Formula & Space group & Method & Volume [Å³ per atom] \\
\hline
ordered Rb$_2$Ge$_{0.5}$Si$_{0.5}$S$_3$ & Cm, no. 8 & r2SCAN+rVV10 & 29.5 \\
V$_2$CuGa & P4/mmm, no. 123 & DFT (r2SCAN) & 13.3 \\
PbCa$_3$S$_4$ & Cmmm, no. 65 & hybrid DFT (HSE06) & 24.2 \\
RbSb2Te4 & P-1 & r2SCAN+rVV10 & 35.8 \\
Na2MgSiSe4 & I-42m & MACE-MPA-0 (machine-learned potential) & 24.1 \\
NiSc$_6$S$_4$ & Cmcm, no. 63 & DFT (r2SCAN) & 18.3 \\
TiFe2Pb & Fm-3m & SCAN & 14.0 \\
TaNb$_4$Ga$_3$ & I4/mcm, no. 140 & DFT (r2SCAN) & 16.8 \\
KUSe4 & C2/m & r2SCAN+rVV10 & 28.6 \\
MoTiSiC$_3$ & P3m1, no. 156 & PET-OMat-S (machine-learned potential) & 12.2 \\
ScZrTi$_2$As$_2$ & I4mm, no. 107 & MACE-MPA-0 (machine-learned potential) & 17.6 \\
Ca$_2$HfSc$_3$Ir$_4$ & C222, no. 21 & MACE-MPA-0 (machine-learned potential) & 22.0 \\